compound  space group  case  functional  remark  result
FeCo  Fd-3m  -  r2SCAN  -  shear elastic modulus 110 GPa; E-modulus 279 GPa
B6GaHf2  P6/mmm  -  MACE-MPA-0 (machine-learned potential)  -  isotropic shear modulus μ (Hill approximation) 134.2 GPa; Young's modulus (Voigt–Reuss–Hill average) 332.4 GPa; C11 430.0 GPa; C12 116.6 GPa; C13 117.5 GPa; C33 352.2 GPa
HOSeYb  P21/m  -  HSE06  4f levels left out  calculated band gap 3.1 eV
ordered LiMg0.5Cd0.5As  P-4m2  -  PET-MAD-S 1.6+D3(BJ) (machine-learned potential)  -  cell volume per atom 20 Å³/atom
lanthanum fluoride selenide  P-6m2  -  r2SCAN  -  largest linear electro-optic coefficient 6.81 pm/V; maximum electro-optic figure of merit n³r 91.4 pm/V; max. EO figure of merit n³r/εr (εr parallel to the field) 5.99 pm/V
CuSiSr2  R3m  -  r2SCAN+rVV10  -  minimum copper–silicon bond distance d_min 2.43 Å; minimum strontium–copper bond distance d_min 3.20 Å; minimum strontium–silicon bond distance d_min 3.20 Å
La3MoO7  P212121  -  r2SCAN+U  -  convex hull distance ΔE_hull 0.0 meV atom⁻¹; volumetric mass density 6.31 g/cc
Sr6YAl(BO3)6  R-3  -  r2SCAN  -  ε∞ 3.01; vibrational part of the static dielectric constant 7.20; RI 1.74; double refraction 0.015; electronic zero-frequency reflectivity R(0) 0.072; electronic polarizability 37.2 Å³ per formula unit
CeCl9Cu2K3  C2/m  -  HSE06  -  calculated band gap 0.0 eV
La2ZnPdO6  P21/c  -  r2SCAN  -  u_rms(La) along a at 298 K 0.077 Å; rms displacement of La along the b axis at 298 K 0.077 Å; u_rms of La along c at 298 K 0.077 Å; u_rms(Zn) along a at 298 K 0.075 Å; rms displacement of Zn along the b axis at 298 K 0.074 Å; u_rms of Zn along c at 298 K 0.077 Å
ILaO4Y2  P4/mmm  -  MACE-MPA-0 (machine-learned potential)  without LO-TO splitting  highest-frequency Γ mode without LO–TO splitting 518 cm⁻¹
P21/m V2O5 (001) covered by R-3m Sb (01-15)  -  -  r2SCAN+rVV10  -  shortest film–substrate distance 2.46 Å; interface dipole Δ -3.12 eV
P63/mmc C (0001)/Pnnm FeP2 (010) interface  -  -  r2SCAN+rVV10 with HSE06 band edges  this method failed a lab check: a barrier's change between two metals on one substrate  n-type barrier height 0.38 eV; p-type barrier height 1.23 eV
Al3In2P4Sb  P1  -  v2-sregTM  -  hole eff. mass (directional harmonic avg.) 0.286 m0
ZnBeSi2N4  I-4  at 600 K  r2SCAN  -  cutoff frequency for 50% of the phonon heat transport in 100 nm grains 153 cm⁻¹; cutoff frequency for 90% of the phonon heat transport in 100 nm grains 470 cm⁻¹
As2K2Si  Ibam  CB electrons  HSE06 + SOC  -  largest ratio of power factor to scattering time at room temperature 8.9 ×10¹⁰ W/(m K² s); largest ratio of power factor to scattering time at 600 K 26 ×10¹⁰ W/(m K² s); largest ratio of power factor to scattering time at 900 K 45 ×10¹⁰ W/(m K² s)